## monoclinic Ba6RhAg2 [P21/c]
r2SCAN results
NN Ba–Rh separation: 3.00 Å
NN Ba–Ag separation: 3.42 Å